YRu$_4$Si$_6$ [I-42m], uniaxially strained by -4.5% along [110], zero transverse strain | PBEsol+DMFT | electronic heat capacity coefficient 14.49 mJ/(mol K²)
Hf$_3$TaFe$_4$ [P4/mmm], (110) face, 4.3 Å thick film | PBEsol+DMFT | electronic heat capacity coefficient 52.184 mJ/(mol K²)
TiBrI$_2$ [Ama2], uniaxially strained by +3% along [010], zero transverse strain | PBEsol+DMFT | electronic heat capacity coefficient 60.08 mJ/(mol K²)
Hf3Ru2Pd, (101) film, about 12 Å thick ({310} on the underlying cubic axes) | PBEsol+DMFT | electronic heat capacity coefficient 10.104 mJ/(mol K²)